crystal & space group & system & functional & remark & result \\
\hline
doubly substituted Au$_{3}$In (Au → Pt at 2 of 18 Au sites, In → Al at 3 of 6 In sites) & - & - & r2SCAN & it fails the test of stability & relative formation volume -1.52 %; heat of formation (ΔH$_{form}$) -0.233 eV/atom; decomposition energy (compound minus competing phases) 0.067 eV/atom \\
intermetallic PtAu$_{3}$ & - & (11-20) film, film thickness ~7 Å, {110}-oriented with respect to the parent cubic axes, Ni in place of the outermost Au & PBEsol+DMFT & - & electronic heat capacity coefficient 45.16 mJ/(mol K²) \\
Mn3As & Cmcm & - & r2SCAN, harmonic, at constant volume & - & harmonic heat capacity C$_{V}$ at 298 K (r2SCAN) 94.4 J/(mol K) \\
tetragonal Ni$_{5}$GeS$_{2}$ & I4/mmm & - & PBEsol+DMFT & - & electronic heat capacity coefficient 15.224 mJ/(mol K²) \\
tetragonal calcium iron rhodium phosphide (CaFeRhP$_{2}$) & I-4m2 & - & r2SCAN & - & E above hull 38 meV atom⁻¹; atomization energy per atom 4.68 eV/atom; density of states at the Fermi level 0.52 per eV per atom; unrenormalized Sommerfeld coefficient γ$_{0}$ 6.15 mJ/(mol K²); crystal density 5.58 g cm⁻³ \\
Ba3YPtRuO9 & C2/m & - & r2SCAN & - & constant-volume heat capacity at 50 K 76 J/(mol K); constant-volume heat capacity at 100 K 159 J/(mol K); constant-volume heat capacity at 200 K 256 J/(mol K); constant-volume heat capacity at 298 K 304 J/(mol K); constant-volume heat capacity at 600 K 352 J/(mol K); constant-volume heat capacity at 1000 K 366 J/(mol K) \\
monoclinic AlMgPO & P2 & - & PET-MAD, harmonic, at constant volume, on a structure that the potential relaxed and DFT didn't & - & harmonic heat capacity at 298 K by a learned potential 78.0 J/(mol K) \\
orthorhombic nickel ruthenium phosphide (NiRu$_{3}$P$_{2}$) & Pmc2$_{1}$ & - & r2SCAN & - & E above hull 112 meV atom⁻¹; atomization energy per atom 5.47 eV/atom; density of states at the Fermi level 0.77 per eV per atom; unrenormalized Sommerfeld coefficient γ$_{0}$ 10.92 mJ/(mol K²); crystal density 9.31 g cm⁻³ \\